Calculated properties

1. B2 NbRu (Pm-3m): optB88-vdW volume of the unit cell (2 atoms) 31.95 Å³